Computed values

PBEsol+SOC gives TiMnPt2 (I4/mmm) (remark: other calculations of this phase find no net moment) a magnetic moment of 3.44 μB per formula unit. r2SCAN predicts that LaNiP (P-6m2) has a magnetic moment of 0.00 μB/formula unit. r2SCAN predicts that xenotime-type AsEuO$_{4}$ has a net magnetisation of 6.0 μB per formula unit. PBE predicts that ReSb$_{2}$Sc$_{6}$ (P$\bar{6}$2m, No. 189) has a total magnetic moment of 0.00 μB/formula unit. PBE predicts that HfS$_{8}$Ti$_{2}$V (P2/m, No. 10) (remark: another spin order may be lower) has a total magnetic moment of 1.0 μB per formula unit. AM05 predicts that monazite CeO$_{4}$P has a total spin moment of 1.00 μB/formula unit. PBE0 gives beta-AlH$_{4}$Li a net magnetic moment of 0.00 μB/formula unit. r2SCAN predicts that Fe$_{2}$K$_{3}$NaO$_{8}$ (C2/c, No. 15) has a magnetic moment of 0.00 μB per formula unit. r2SCAN predicts that ZnHfRuO6 (P321) (remark: the magnetic order is undecided) has a magnetic moment of 2.00 μB per formula unit. r2SCAN+rVV10 gives Cl$_{6}$CuNi$_{2}$ (C2/m, No. 12) a magnetic moment of 0.00 μB per formula unit. r2SCAN gives GeMn$_{2}$S$_{4}$ (Pnma, No. 62) a total spin moment of 0.00 μB/formula unit. r2SCAN+rVV10 predicts that Ge5As2Te8 (C2) has a net moment of 0.00 μB/formula unit. r2SCAN gives BaFe$_{2}$O$_{6}$ (P$\bar{3}$1m, No. 162) (remark: not the ground state) a net magnetic moment of 6.00 μB per formula unit. r2SCAN+rVV10 gives CCuNbO$_{5}$ (P$\bar{3}$, No. 147) a magnetic moment of 0.00 μB/formula unit. PBE0 predicts that cubic perovskite CsF$_{3}$Hg has a total spin moment of 0.00 μB/formula unit. r2SCAN predicts that HgY (Pm$\bar{3}$m, No. 221) has a net magnetic moment of 0.00 μB per formula unit. r2SCAN predicts that N₂SeU₂ (No. 164) has a magnetic moment of 0.00 μB/formula unit. r2SCAN predicts that Al$_{2}$O$_{8}$P$_{2}$ (C2/c, No. 15) has a total spin moment per formula unit of 0.00 μB. PBEsol+SOC gives Ir$_{2}$Si$_{2}$U (P4/nmm, No. 129) (remark: not the ground state) a magnetic moment of 0.77 μB/formula unit. optB86b-vdW predicts that GeSi$_{7}$ (P$\bar{4}$3m, No. 215) has a magnetic moment per formula unit of 0.00 μB. r2SCAN predicts that CSU$_{2}$ (C2/m, No. 12) has a magnetic moment of 0.00 μB/formula unit. HSE06 predicts that CoFeO$_{5}$P (C2/c, No. 15) has a total spin moment of 0.00 μB per formula unit. HSE06 predicts that galaxite (Al$_{2}$MnO$_{4}$) has a net magnetisation of 0.00 μB per formula unit. r2SCAN predicts that Al$_{17}$BeFe$_{9}$ (I4mm, No. 107) (remark: the magnetic order is undecided) has a magnetic moment of 4.51 μB/formula unit. PBEsol gives AcN$_{5}$Ni$_{2}$Th$_{2}$ (Immm, No. 71) a magnetic moment of 0.00 μB per formula unit. r2SCAN+rVV10 gives AuO$_{5}$TeTl$_{3}$ (P$\bar{1}$, No. 2) a net magnetic moment of 0.00 μB per formula unit. r2SCAN+rVV10 predicts that MoO$_{7}$Y$_{2}$ (Immm, No. 71) has a total spin moment of 0.00 μB/formula unit. r2SCAN predicts that LiMgPt$_{2}$ (Imm2, No. 44) has a magnetic moment per formula unit of 0.00 μB. r2SCANh gives c-BN a M$_{tot}$ per f.u. of 0.00 μ_B. r2SCAN gives FeSi-type GaPt a total spin moment of 0.00 μB per formula unit. r2SCAN+U predicts that BaHfNi$_{2}$O$_{6}$ (Cm, No. 8) (remark: the magnetic order is undecided) has a magnetic moment of 0.5 μB/formula unit. r2SCAN predicts that As$_{2}$GeMgMn$_{4}$ (Aem2, No. 39) has a net moment per formula unit of 0.00 μB.